Crystal, Space group, System, Method, Remark, Result, observed
Cr3Si-type Mo3Pt, -, (110)-oriented surface, DFT (r2SCAN), -, surface energy 2.98 J m-2, -
Ba3Si4P6, "P2_1/m, no. 11", -, DFT (r2SCAN), -, crystallographic density Dx 3.72 g/cm^3; decomposition energy (negative if stable) -1 meV atom⁻¹; cohesive energy Ec 4.29 eV per atom, -
SrIrSbO6, "P-31c, no. 163", -, DFT (r2SCAN), -, "conduction-band density-of-states effective mass 26 mₑ; effective density of states in the conduction band at 300 K 3.4e+21 cm^-3; splitting between the lowest CB and the next like-spin CB 0.00 eV; hole effective mass mp* 2.0 mₑ; m*_DOS,h 4.3 mₑ; 300 K effective density of valence-band states NV 2.3e+20 cm^-3", -
Mg2Zn4S3Se3, "Cm, no. 8", "neutral Zn vacancy defect (VZn) (site 4 of 4), 24-atom supercell", DD-r2SCANH, "doubtful: the moment doesn't fit the electron count, so bands are partly filled on this k-mesh", computed largest eigenvalue gap in the neighborhood of the Fermi level 2.581 eV; computed electronic gap between occupied and empty levels 0.000 eV; net spin magnetization integrated over the cell 1.001 μ_B; maximum site-projected spin moment 0.231 μ_B, -
Sc3ReO, "C2/m, no. 12", -, DFT (r2SCAN), -, heat of formation -1.38 eV per atom, -
ReO3 contact on ZnO(10-10), -, -, DFT (r2SCAN), -, γ_int 0.91 J m-2, -
Au7AgIn2Sn2, "C2/m, no. 12", "Bi at the Sn position (BiSn), 1-in-4 replacement", DFT (r2SCAN), -, lattice parameter a 5.643 Å; lattice parameter b 5.646 Å; cell length c 17.29 Å; average of the 5 shortest interatomic distances from the doping site 2.860 Å; change in average atomic volume 1.127 %, -
RbAgPS3, "C2/m, no. 12", -, r2SCAN+rVV10, -, average Bader volume per Rb atom 26.1 Å3; average Bader volume per Ag atom 25.0 Å3; average Bader volume per P atom 11.0 Å3; average Bader volume per S atom 29.0 Å3, -
YSc2Pd3, "P4/mmm, no. 123", under biaxial strain of +1.6% in the (001) plane, DFT (r2SCAN), doubtful, ΔE vs. the undeformed cell 5.820 meV atom⁻¹, -
rock salt-type TiN(001)–Fe(110) interface, -, -, r2SCAN+rVV10, -, interfacial work of separation 2.73 J m-2; work of adhesion (limited to the metal's work of cohesion) 2.73 J m-2; θc 92.3 deg; interfacial separation 2.09 Å, -
cotunnite-type CaH2, -, Gd at the Ca position (GdCa), r2SCAN with HSE06 band edges, further charges may be stable, "N_unpaired (excluding 4f, q = +1) 0.00; N_unpaired (excluding 4f, q = 0) 1", -
Au14ZnIn, "P4/mmm, no. 123", -, DFT (r2SCAN), -, interband imaginary permittivity ε″ at 3 eV 8.7; interband imaginary permittivity ε″ at 5 eV 4.4, -
BaNb2O6(010) (C222_1) with a BaF2(110) (Fm-3m) overlayer, -, -, r2SCAN+rVV10, -, interfacial work of separation 0.654 J m-2; minimum distance across the interface d_min 2.15 Å; interfacial dipole shift -1.61 eV, -
CaCO3, "P-1, no. 2", -, DFT (r2SCAN), -, heat of formation -2.43 eV per atom, "CaCO3 (trigonal, R-3c): formation enthalpy = -1207 kJ/mol"
NbMo3C2N2, "P-6m2, no. 187", "neutral Mo vacancy defect (VMo) (next to 3 C and 3 N), 32-site supercell, all Δμ = 0 relative to the elemental phases", DFT-PBEsol, -, defect formation enthalpy ΔHf 4.10 eV, -
MgAuO2, "Cmmm, no. 65", -, DFT-PBEsol, -, density of states N(E) averaged over approximately EF ± 0.4 eV 0.249 states/eV per atom; G_VRH 55.78 GPa; Hill-averaged Young's modulus 148.6 GPa; VRH Poisson's ratio 0.332; longitudinal acoustic velocity (polycrystalline average) 5.015 km/s; transverse sound velocity vt of the polycrystalline aggregate 2.514 km/s, -
B19 WIr, Pmma, -, PBEsol+SOC, -, free-carrier plasma frequency 6.0 eV; ⟨v_F²⟩^(1/2) 0.58 ×10⁶ m/s; total density of states at EF (spin up + spin down) 0.60 per eV per atom; electron-phonon coupling strength 0.41; transport e-ph coupling strength (λtr) 0.41; phonon energy at which the cumulative transport electron-phonon coupling reaches half its total 19 meV, -
Sr2ZrSnO6, "P2_1/c, no. 14", T/K = 300, DFT (r2SCAN), -, median phonon mean free path for heat conduction 33 nm; v_median of heat-carrying phonons 3.3 km/s; median lifetime of heat-carrying phonons 9.0 ps, -
FrLi2H3, "Cmcm, no. 63", -, DFT (r2SCAN), -, average Bader volume per Fr atom 47.7 Å3; average Bader volume per Li atom 3.8 Å3; average Bader volume per H atom 19.6 Å3, -
S4Br2O15, "P1, no. 1", -, r2SCAN+rVV10, -, effective mass of holes in the [10−1] direction 7.6 mₑ, -
HfSn2S6, "R-3, no. 148", pressure: 2 GPa, HSE06+D3(BJ), -, computed min. direct gap 1.764 eV, -
Sc5Co4Ir, "P4/mmm, no. 123", -, DFT (r2SCAN), -, log-log slope of magnetic moment versus volume 1.97; bulk modulus of elasticity 113 GPa, -
ScRhGa, "P-6m2, no. 187", -, hybrid DFT (HSE06), -, computed energy band gap 0.00 eV, -
La2IrAgC, "P4/mmm, no. 123", -, DFT (r2SCAN), -, average partial charge on lanthanum by Bader partitioning 1.55 e; average partial charge on iridium by Bader partitioning -0.78 e; average partial charge on silver by Bader partitioning -1.03 e; average partial charge on carbon by Bader partitioning -1.30 e, -
Ca3MoO6, "R-3, no. 148", T/K = 300, DFT (r2SCAN), -, a-axis lattice thermal conductivity 6.8 W/m-K; κph ∥ b 6.8 W/m-K; κL along c 6.0 W/m-K, -
ordered SrHf0.5Ti0.5O3, "P4/mmm, no. 123", -, r2SCAN+D3(BJ)-ATM, -, V/N 12.9 Å^3/atom, -
LaMgNi10, Pmmm, -, DFT (r2SCAN), -, La-5d N(EF) per eV per La atom 0.25; La-4f N(EF) per eV per La atom 0.048; Ni-3d N(EF) per eV per Ni atom 0.79, -
La2MgIn, P4/mmm, -, DFT (r2SCAN), -, hyperbolic bandwidth 0.00 eV; average imaginary part of the interband relative permittivity (800–2500 nm) 29, -
ZnAu2SiTe4, "I-42m, no. 121", -, r2SCAN+rVV10, -, average Bader volume per Au atom 28.4 Å3; average Bader volume per Zn atom 17.7 Å3; average Bader volume per Si atom 17.7 Å3; average Bader volume per Te atom 34.8 Å3, -
fergusonite YNbO4, C2/c, holes, r2SCAN+SOC, -, S at carrier concentration 1e+18 cm⁻³ and T = 300 K 622 uV/K; S at carrier concentration 1e+19 cm⁻³ and T = 300 K 424 uV/K; S at carrier concentration 1e+20 cm⁻³ and T = 300 K 235 uV/K; S at carrier concentration 1e+21 cm⁻³ and T = 300 K 99 uV/K, -
Si(SO4)2, C2/m, -, r2SCAN+rVV10 shifted to the HSE06 gap, -, refractive index nb at 589 nm 1.56; principal index of refraction at λ = 589 nm with vibration direction 18° from c 1.64; refractive index at 589 nm in a direction 12° from the a axis 1.68, -
BN(110) (F-43m) with a PtAl(100) (P2_13) overlayer, -, -, r2SCAN+rVV10, -, minimum distance across the interface d_min 1.89 Å; interfacial dipole shift -0.83 eV, -